Calculated properties

Cu₅Au₄Zn₂ (space group P2/m) by r2SCAN meta-GGA → mean Bader basin volume V_Bader of Cu 12.1 Å3, mean Bader basin volume V_Bader of Au 18.7 Å3, mean Bader basin volume V_Bader of Zn 11.3 Å3
Ca5Ga2Ge5 (space group C2/m) by r2SCAN meta-GGA → plasma energy 2.67 eV, √⟨v_F²⟩ 4.46 ×10⁵ m/s, figure of merit ρ_0λ 33.9 ×10⁻¹⁶ Ω m², ω_p,min 1.27 eV, maximum plasma frequency 3.82 eV, resistivity scaling figure of merit ρλ for the best axis 17.1 ×10⁻¹⁶ Ω m²